Calculated properties

Within r2SCAN meta-GGA, CsPO2N2H4 [No. 96] is found to have a highest linear electro-optical (Pockels) coefficient of 0.06 pm/V, a largest EO figure of merit n³r of 0.26 pm/V and a maximum electro-optic figure of merit n³r/ε (ε along the field) of 0.05 pm/V.

Within r2SCAN meta-GGA, Ni3Zn2Al8 [Cmmm] (remark: metallic, and in good metals electrons carry most of the heat) is found to have a bulk-to-shear modulus ratio of 1.67, a speed of sound (longitudinal) of 6.65 km s⁻¹, a shear wave velocity of 3.84 km s⁻¹, an average acoustic velocity of 4.26 km s⁻¹, a T_Debye of 516 K and a minimum lattice contribution to the thermal conductivity of 1.3 W m⁻¹ K⁻¹.

AgZnInSe3 [No. 1] was studied in r2SCAN+D3(BJ)-ATM, where its volume per atom equals 25.8 A^3/atom.

Within r2SCAN meta-GGA, Sr2IrSi2 [No. 12] is found to have an ε″ (interband, 3 eV) of 9.3 and an ε″ (interband, 5 eV) of 6.5.

PtAu2MoO6 [C2/c] was studied in r2SCAN meta-GGA, where its calculated electronic band gap equals 1.23 eV.

CaVOS2 [No. 12] was studied in r2SCAN meta-GGA, where its formation energy relative to the convex hull equals 79 meV/atom, its cohesive energy (E_coh) equals 5.12 eV per atom and its ρ equals 3.51 g cm⁻³.

Within r2SCAN+rVV10, non-crystalline La10.6Ge9.2Ti9.2Ta5.1O65.8 (remark: a learned potential made the glass; this method failed its lab check; its conductivities tend to be low) is found to have a harmonic (Allen-Feldman) thermal conductivity at 100 K of 0.368 W m⁻¹ K⁻¹, a harmonic (Allen-Feldman) thermal conductivity at 150 K of 0.499 W m⁻¹ K⁻¹, a harmonic (Allen-Feldman) thermal conductivity at 200 K of 0.594 W m⁻¹ K⁻¹, a harmonic (Allen-Feldman) thermal conductivity at 250 K of 0.661 W m⁻¹ K⁻¹, a harmonic (Allen-Feldman) thermal conductivity at 400 K of 0.773 W m⁻¹ K⁻¹ and a harmonic (Allen-Feldman) thermal conductivity at 500 K of 0.809 W m⁻¹ K⁻¹.

Within r2SCAN+rVV10, Cu2HgGeTeSe3 [No. 8] (at 300 K) is found to have a heat-carrier mean free path (median) of 49 nm, a median heat-carrier speed of 1.7 km s⁻¹ and a median heat-carrier lifetime of 25 ps.

TaRu8 [No. 139] (+1% uniaxial strain along [001]) was studied in DFT-LDA, where its D(E) averaged from about 0.2 eV below to about 0.2 eV above E_F equals 1.153 states/eV per atom.

Within r2SCAN+rVV10 with HSE06 band edges, a rhombohedral Tl2O(0001)/cubic Ge(111) heterostructure is found to have a valence band offset E_v(Tl2O) − E_v(Ge) of -0.881 eV and a conduction band offset E_c(Tl2O) − E_c(Ge) of -0.589 eV.

Within r2SCAN meta-GGA, Cs2LiPO4 [No. 36] is found to have a Kurtz–Perry effective second-harmonic generation coefficient d_KP of 1.18 pm/V, a maximum second-order NLO coefficient d for co-polarized fundamental and SH waves of 1.71 pm/V and a Miller's rule coefficient Δ of 0.261 pm/V.

Within r2SCAN+rVV10, La3GaP4 [P21/m] is found to have a ρ of 5.21 g cm⁻³, a ΔE vs. competing phases of 61 meV/atom and a cohesive energy (E_coh) of 5.17 eV per atom.

Within r2SCAN shifted to the HSE06 gap, Na3Ca2TaO6 [No. 12] is found to have a refractive index along c* at a wavelength of 589 nm of 1.80, a RI at 589 nm (along b) of 1.85 and a real part of the refractive index for E ∥ a at 589 nm of 1.86.

Within AM05, ScZnRhO4 [Imma] is found to have a volume per atom of 11.3 A^3/atom.

Within WC, Li3Tl [No. 225] (+1% biaxial strain in the (111) plane, other dimensions held) is found to have a calculated electronic band gap of 0.00 eV.

LaCoF7 [P21/c] was studied in r2SCAN+U, where its C44 equals 45.1 GPa, its C55 equals 34.9 GPa, its C66 equals 29.4 GPa, its C15 equals 15.1 GPa, its C25 equals -12.0 GPa and its C35 equals 8.3 GPa.

HfZr2FeCu2Al3 [No. 38] was studied in r2SCAN meta-GGA, where its net magnetization equals 0.00 μB/atom.

Within r2SCAN meta-GGA, La5AuGa4 [No. 123] is found to have a mean Bader atomic volume of lanthanum of 24.4 Å³, a mean Bader atomic volume of gold of 31.2 Å³ and a mean Bader atomic volume of gallium of 28.8 Å³.

Ce2PuSb2N2 [No. 12] was studied in r2SCAN meta-GGA, where its conduction-band density-of-states effective mass equals 13 m_0, its effective density of states in the conduction band at room temperature equals 1.2e+21 per cm³, its energy separation to the next conduction band of the same spin equals 0.00 eV, its hole mass equals 2.6 m_0, its DOS effective mass m*_DOS (holes) equals 6.7 m_0 and its hole effective density of states (Nv) at room temperature equals 4.3e+20 per cm³.

Within MACE-MPA-0 (machine-learned potential), Ga3AlAs2Sb2 [No. 160] is found to have a c44 of 23.56 GPa, a Poisson's ratio (Voigt–Reuss–Hill average) of 0.286, an estimated Vickers hardness (empirical correlation) of 3.949 GPa, a v_L (polycrystal) of 4.229 km s⁻¹, a transverse sound velocity v_t of the polycrystalline aggregate of 2.315 km s⁻¹ and an elastic-constant Debye temperature T_D of 256.9 K.

NiPdAlF6 [C2/c] was studied in r2SCAN+U, where its mean Bader charge on nickel atoms equals 1.49 e, its mean Bader charge on palladium atoms equals 0.81 e, its mean Bader charge on aluminum atoms equals 2.63 e and its mean Bader charge on fluorine atoms equals -0.82 e.

Na2CdSi2O6 [No. 31] was studied in r2SCAN meta-GGA, where its d_NN(Si–O) equals 1.58 Å, its d_NN(Cd–O) equals 2.11 Å and its d_NN(Na–O) equals 2.26 Å.

the cubic TiIr3(110)/cubic AlP(110) interface was studied in r2SCAN+rVV10, where its shortest nearest-neighbour distance across the interface equals 2.18 Å and its interface dipole equals -0.0668 eV.

NbSb [No. 198] was studied in r2SCAN meta-GGA, where its unscreened Drude ħω_p equals 3.26 eV, its lowest plasmon energy equals 18.89 eV, its opaque-surface solar absorptance α_sol equals 48 %, its T_lum (film thickness 10 nm) equals 24 % and its average interband ε₂ between 800 and 2500 nm equals 30.

Sc2ZrIn [No. 123] (+2% biaxial strain in the (001) plane) was studied in r2SCAN meta-GGA, where its minimum optical phonon frequency ω_min at the Γ point (imaginary modes negative) equals 112.2 cm^-1.

Within r2SCAN+rVV10, Cu(001) on a ZnF2(100) (rutile structure) substrate (remark: this method failed a lab check: a work of adhesion's change between two substrates) is found to have a work of separation of 0.620 J/m2, a W_ad (capped at 2γ_metal) of 0.623 J/m2 and a contact angle of 134 °.

Within MVS, a two-dimensional crystal of gallium selenide (GaSe) (two layers, parallel, Se over a deeper Se) is found to have a CBM depth below vacuum of 3.36 eV.

Ti2GaO [No. 194] was studied in r2SCAN+D3(BJ), where its D(E) averaged from about 0.4 eV below to about 0.4 eV above E_F equals 0.606 states/eV per atom.

K2Co3S4 [No. 69] was studied in HSE06 hybrid DFT, where its calculated smallest direct gap equals 2.79 eV.

Within r2SCAN+rVV10 shifted to the HSE06 gap, Al4SnSe7 [No. 31] is found to have a direct absorption onset at α = 1 μm⁻¹ of 3.31 eV, a calculated absorption onset relative to the band gap of 0.24 eV, a direct absorption onset at α = 10 μm⁻¹ of 3.50 eV, a direct optical absorption coefficient α at λ = 589 nm of 0.00 per μm and a photovoltaic efficiency limit of a 0.5 μm film from direct optical transitions of 2.1 %.

Ir4Ag2B3 [No. 38] was studied in r2SCAN meta-GGA, where its C11 equals 492 GPa, its C12 equals 133 GPa, its C13 equals 136 GPa, its C22 equals 451 GPa, its C23 equals 141 GPa and its C33 equals 282 GPa.

AgMo3O6(PO4)2 [No. 11] was studied in r2SCAN+U, where its single-axis rms displacement u_rms (Ag, 0 K) equals 0.052 Å, its single-axis rms displacement u_rms (Mo, 0 K) equals 0.034 Å, its single-axis rms displacement u_rms (P, 0 K) equals 0.039 Å and its single-axis rms displacement u_rms (O, 0 K) equals 0.062 Å.